Computed values

trigonal Pb₂(BO₃)Br [P321], V_O by r²SCAN with HSE06 band edges (remark: further charges may be stable) -> ZPL position for electron capture by a center of charge +1 2.16 eV, Franck–Condon shift for electron capture at charge +1 1.22 eV, mean phonon energy E_ph for capture of an electron by the +1 charge state 29 meV, S (Huang–Rhys, lower bound) for e⁻ capture at q = +1 42.4, classical electron capture barrier for charge state +1 0.18 eV, emission peak energy for radiative electron capture in charge state +1 0.94 eV
Lu5GaS9 [P-1], interstitial S by r²SCAN with HSE06 band edges (remark: further charges may be stable) -> no-phonon line energy for hole trapping by the defect in charge state -2 2.10 eV, reorganisation energy λ for hole capture by a centre of charge -2 0.81 eV, average phonon energy ⟨ħω⟩ for hole trapping at a defect of charge -2 31 meV, lower limit on the Huang–Rhys factor for hole capture by a center of charge -2 26.4, ΔE_b (classical, nonradiative hole capture, q = -2) 0.51 eV, luminescence peak if a centre of charge -2 captures a hole radiatively 1.29 eV
Ba2BiInSe5 [Cmc21], Sn on Bi's site by r²SCAN+rVV10 with HSE06 band edges -> no-phonon line energy for hole trapping by the defect in charge state -1 0.98 eV, reorganisation energy λ for hole capture by a centre of charge -1 0.41 eV, average phonon energy ⟨ħω⟩ for hole trapping at a defect of charge -1 16 meV, lower limit on the Huang–Rhys factor for hole capture by a center of charge -1 25.7, ΔE_b (classical, nonradiative hole capture, q = -1) 0.20 eV, luminescence peak if a centre of charge -1 captures a hole radiatively 0.57 eV
monoclinic AlVO₄ [C2/m], Ni_V by r²SCAN with HSE06 band edges (remark: further charges may be stable) -> no-phonon line energy for hole trapping by the defect in charge state -2 2.21 eV, reorganisation energy λ for hole capture by a centre of charge -2 0.57 eV, average phonon energy ⟨ħω⟩ for hole trapping at a defect of charge -2 85 meV, lower limit on the Huang–Rhys factor for hole capture by a center of charge -2 6.7, ΔE_b (classical, nonradiative hole capture, q = -2) 1.18 eV, luminescence peak if a centre of charge -2 captures a hole radiatively 1.64 eV
triclinic ordered Hf₀.₇₅Ti₀.₂₅O₂ [P1̄], Nb_Hf, 2i site at (0.22, 0.79, 0.77) by HSE06 (remark: further charges may be stable) -> no-phonon line energy for hole trapping by the defect in charge state 0 3.75 eV, reorganisation energy λ for hole capture by a centre of charge 0 0.81 eV, average phonon energy ⟨ħω⟩ for hole trapping at a defect of charge 0 82 meV, lower limit on the Huang–Rhys factor for hole capture by a center of charge 0 9.9, ΔE_b (classical, nonradiative hole capture, q = 0) 2.68 eV, luminescence peak if a centre of charge 0 captures a hole radiatively 2.94 eV
normal spinel Mg₂TiO₄, Tiᵢ by r²SCAN with HSE06 band edges -> ZPL position for electron capture by a center of charge +3 3.24 eV, Franck–Condon shift for electron capture at charge +3 1.17 eV, emission peak energy for radiative electron capture in charge state +3 2.07 eV, 300 K emission peak width (FWHM) for capture of a CBM electron by the +3 charge state 0.63 eV
scheelite-type SrMoO4 [I41/a], interstitial Mo by r²SCAN with HSE06 band edges (remark: further charges may be stable) -> no-phonon line energy for hole trapping by the defect in charge state +1 3.02 eV, reorganisation energy λ for hole capture by a centre of charge +1 0.86 eV, average phonon energy ⟨ħω⟩ for hole trapping at a defect of charge +1 57 meV, lower limit on the Huang–Rhys factor for hole capture by a center of charge +1 15.1, ΔE_b (classical, nonradiative hole capture, q = +1) 1.34 eV, luminescence peak if a centre of charge +1 captures a hole radiatively 2.15 eV
tetragonal ordered AgGa₀.₅Al₀.₅Te₂ [I4̄], vanadium-for-gallium substitution by r²SCAN+rVV10 with HSE06 band edges -> no-phonon line energy for hole trapping by the defect in charge state -1 1.24 eV, reorganisation energy λ for hole capture by a centre of charge -1 0.22 eV, average phonon energy ⟨ħω⟩ for hole trapping at a defect of charge -1 18 meV, lower limit on the Huang–Rhys factor for hole capture by a center of charge -1 12.2, ΔE_b (classical, nonradiative hole capture, q = -1) 1.19 eV, luminescence peak if a centre of charge -1 captures a hole radiatively 1.02 eV
α-GaGeTe, I_Te by r²SCAN+rVV10 with HSE06 band edges -> no-phonon line energy for hole trapping by the defect in charge state -1 0.61 eV, reorganisation energy λ for hole capture by a centre of charge -1 0.34 eV, average phonon energy ⟨ħω⟩ for hole trapping at a defect of charge -1 15 meV, lower limit on the Huang–Rhys factor for hole capture by a center of charge -1 22.7, ΔE_b (classical, nonradiative hole capture, q = -1) 0.05 eV
Ca3TeO6 [P21/c], Li on Ca's site, site 2a at 0 0 0 by r²SCAN with HSE06 band edges (remark: further charges may be stable) -> ZPL position for electron capture by a center of charge 0 4.21 eV, Franck–Condon shift for electron capture at charge 0 1.42 eV, mean phonon energy E_ph for capture of an electron by the 0 charge state 54 meV, S (Huang–Rhys, lower bound) for e⁻ capture at q = 0 26.4, classical electron capture barrier for charge state 0 1.36 eV, emission peak energy for radiative electron capture in charge state 0 2.79 eV
monoclinic Ba₂BiSbO₆ [C2/m], Co_Sb by r²SCAN with HSE06 band edges (remark: further charges may be stable) -> ZPL position for electron capture by a center of charge -1 1.54 eV, Franck–Condon shift for electron capture at charge -1 0.47 eV, mean phonon energy E_ph for capture of an electron by the -1 charge state 57 meV, S (Huang–Rhys, lower bound) for e⁻ capture at q = -1 8.4, emission peak energy for radiative electron capture in charge state -1 1.07 eV
monoclinic SiS₂ [P2₁/c], Cl_S, Wyckoff 4e, x = 0.25, y = 0.14, z = 0.49 by r²SCAN+rVV10 with HSE06 band edges (remark: further charges may be stable) -> no-phonon line energy for hole trapping by the defect in charge state -1 2.50 eV, reorganisation energy λ for hole capture by a centre of charge -1 1.05 eV, average phonon energy ⟨ħω⟩ for hole trapping at a defect of charge -1 34 meV, ΔE_b (classical, nonradiative hole capture, q = -1) 0.50 eV, luminescence peak if a centre of charge -1 captures a hole radiatively 1.45 eV, FWHM at room temperature of the luminescence from hole capture by a centre of charge -1 0.59 eV
tetragonal ordered CdTe₀.₅Se₀.₅ [I4̄2d], vanadium-for-cadmium substitution by r²SCAN+rVV10 with HSE06 band edges -> no-phonon line energy for hole trapping by the defect in charge state 0 1.06 eV, reorganisation energy λ for hole capture by a centre of charge 0 0.31 eV, average phonon energy ⟨ħω⟩ for hole trapping at a defect of charge 0 18 meV, lower limit on the Huang–Rhys factor for hole capture by a center of charge 0 17.3, ΔE_b (classical, nonradiative hole capture, q = 0) 0.47 eV, luminescence peak if a centre of charge 0 captures a hole radiatively 0.75 eV
tetragonal ordered Mg₀.₅Zn₀.₅S [P4̄m2], V_Mg by r²SCAN with HSE06 band edges (remark: further charges may be stable) -> ZPL position for electron capture by a center of charge -1 1.83 eV, Franck–Condon shift for electron capture at charge -1 0.56 eV, mean phonon energy E_ph for capture of an electron by the -1 charge state 29 meV, S (Huang–Rhys, lower bound) for e⁻ capture at q = -1 19.5, classical electron capture barrier for charge state -1 0.71 eV, emission peak energy for radiative electron capture in charge state -1 1.26 eV
tetragonal CuMg₂AlSe₄ [I4̄2m], Si_Al by r²SCAN with HSE06 band edges (remark: further charges may be stable) -> no-phonon line energy for hole trapping by the defect in charge state -1 2.19 eV, reorganisation energy λ for hole capture by a centre of charge -1 1.03 eV, luminescence peak if a centre of charge -1 captures a hole radiatively 1.16 eV, FWHM at room temperature of the luminescence from hole capture by a centre of charge -1 0.55 eV
orthorhombic HfS₃ [Cmcm], O_S, multiplicity 4, Wyckoff letter c, fractional position 0, 0.72, 0.25 by r²SCAN+rVV10 with HSE06 band edges -> no-phonon line energy for hole trapping by the defect in charge state -2 1.57 eV, reorganisation energy λ for hole capture by a centre of charge -2 0.61 eV, average phonon energy ⟨ħω⟩ for hole trapping at a defect of charge -2 24 meV, lower limit on the Huang–Rhys factor for hole capture by a center of charge -2 25.3, ΔE_b (classical, nonradiative hole capture, q = -2) 0.38 eV, luminescence peak if a centre of charge -2 captures a hole radiatively 0.96 eV